Formula; Symmetry; System; Method; E_vac − EF [eV]
YNb₂B₆; -; (101̄0)-oriented slab, about 14 Å thick ({11-20} on the underlying hexagonal axes), with Ta for the outermost Nb; TM; 5.18
Sc₅Pb₃; P6₃/mcm; (101̄2) surface; r2SCAN+rVV10; 3.94
NbPS; Immm; (011) surface, S-terminated, with P beneath; r²SCAN; 5.32
YCuAs₂; I4/mmm; (100) surface, 9.6 Å film; HISS; 4.53
Nd3Ni2Sn7; Cmmm; (100) surface, no spin; r²SCAN; 4.00
Ti4SnS8; R-3m; (01-12) surface, ending in 2 S over 2 Ti; r²SCAN; 5.21
PdAsSe; P2₁3; (210) surface, As-terminated, with 2 Pd beneath; r²SCAN; 5.13
NiAu₂In; I4/mmm; (100) surface, 4.0 Å film; BEEF-vdW; 4.61
V₃C; P6₃22; (101̄1) surface; r²SCAN; 3.66
Cu₇GaAl₄; P1̄; (001) surface, 19.0 Å film; r²SCAN; 4.66
CuMnCr₄Se₈; F4̄3m; (111) surface, terminated by a half layer of Cr, with Mn beneath; r²SCAN; 5.14
RhZnSn; F-43m; (110) surface, 10.7 Å film; HSE; 4.37
BaCuSi; P6₃/mmc; (112̄4) surface; r²SCAN; 2.85
Ti₃Pt₂Zn; P3̄m1; (0001) surface; r²SCAN; 4.41
MnCo₃Ge₂; P3̄m1; (0001) surface; r²SCAN; 4.34
Ba₂In; Pnma; (001) surface, Ba-terminated, with In beneath; r²SCAN; 2.21